First-principles data

Crystal, Symmetry, Theory, avg. Im ε_inter for λ from 800 to 2500 nm
Pt3ZnB, #166, r²SCAN, 41
HfWGa, #59, r²SCAN, 34
Zr2Rh, #62, r²SCAN, 37
Mg2Pd3Cu3, #47, r²SCAN, 38
U2Co3Ge, #194, r²SCAN, 46
TiCu2Si2, #139, r²SCAN, 38
Sc3NbCo4, #139, r²SCAN, 21
BaPd9Ge2, #141, r²SCAN, 41
ScZrNi, #62, r²SCAN, 30